ordered Si$_{0.125}$Ge$_{0.875}$ (I$\bar{4}$2m) / PET-OMAD-S (machine-learned potential) (remark: without LO-TO splitting) / maximum zone-center phonon frequency (no LO-TO splitting) 375 cm-1
La$_2$Ni$_2$Ga (Immm) / PBEsol (remark: without LO-TO splitting) / maximum zone-center phonon frequency (no LO-TO splitting) 190 cm-1